First-principles data

Task: estimate the r²SCAN+U result for monoclinic PbCo$_{3}$(P$_{2}$O$_{7}$)$_{2}$ (P2$_{1}$/c, no. 14).
Answer: slope of E$_{g}$ versus pressure -12.6 meV/GPa, theoretical ∂E$_{g}$/∂(ln V) 1.24 eV, theoretical direct-gap volume deformation potential a$_{V}$ 1.15 eV, logarithmic volume derivative of the magnetic moment 0.01 and inverse volume compressibility 98.0 GPa

Q: What does r²SCAN+rVV10 give for orthorhombic Se (C222$_{1}$, no. 20)?
A: The slope of E$_{g}$ versus pressure is -296 meV/GPa, the theoretical ∂E$_{g}$/∂(ln V) is 3.94 eV, the theoretical direct-gap volume deformation potential a$_{V}$ is 0.58 eV and the inverse volume compressibility is 13.3 GPa.
In the lab, Se (P3121) shows a pressure slope of the gap of -200 meV/GPa and a bulk modulus of 9.097 GPa.

Q: What does r²SCAN+rVV10 give for 3R-Lu$_{2}$CCl$_{2}$?
A: The slope of E$_{g}$ versus pressure is -27.2 meV/GPa, the theoretical ∂E$_{g}$/∂(ln V) is 0.98 eV, the theoretical direct-gap volume deformation potential a$_{V}$ is 0.98 eV and the inverse volume compressibility is 36.0 GPa.

Q: What does r²SCAN+U give for monoclinic Ba$_{2}$YMoO$_{6}$ (P2$_{1}$/c, no. 14)?
A: The slope of E$_{g}$ versus pressure is -11.2 meV/GPa, the theoretical ∂E$_{g}$/∂(ln V) is 1.62 eV, the logarithmic volume derivative of the magnetic moment is 0.28 and the inverse volume compressibility is 145 GPa.

Q: What does r²SCAN+rVV10 give for triclinic C$_{24}$H$_{22}$Cl$_{2}$N$_{4}$O$_{6}$ (P-1, no. 2)?
A: The slope of E$_{g}$ versus pressure is -56.4 meV/GPa, the theoretical ∂E$_{g}$/∂(ln V) is 0.91 eV, the theoretical direct-gap volume deformation potential a$_{V}$ is 0.87 eV and the inverse volume compressibility is 16.2 GPa.

Task: estimate the r²SCAN+rVV10 result for monoclinic Mg$_{3}$(TeO$_{3}$)$_{2}$Cl$_{2}$ (C2/m, no. 12).
Answer: slope of E$_{g}$ versus pressure -190 meV/GPa, theoretical ∂E$_{g}$/∂(ln V) 4.70 eV, theoretical direct-gap volume deformation potential a$_{V}$ 5.09 eV and inverse volume compressibility 24.7 GPa

Q: What does r²SCAN+U give for Pr4V5Si4O22 (P-1) (remark: 4f levels left out; 4f moments left out)?
A: The slope of E$_{g}$ versus pressure is -13.6 meV/GPa, the theoretical ∂E$_{g}$/∂(ln V) is 2.26 eV, the theoretical direct-gap volume deformation potential a$_{V}$ is 1.47 eV, the logarithmic volume derivative of the magnetic moment is 0.10 and the inverse volume compressibility is 166 GPa.

Q: What does DFT-r2SCAN give for orthorhombic LiVO$_{2}$(TeO$_{3}$) (P2$_{1}$2$_{1}$2$_{1}$, no. 19)?
A: The slope of E$_{g}$ versus pressure is -105 meV/GPa, the theoretical ∂E$_{g}$/∂(ln V) is 4.08 eV, the theoretical direct-gap volume deformation potential a$_{V}$ is 3.36 eV and the inverse volume compressibility is 38.8 GPa.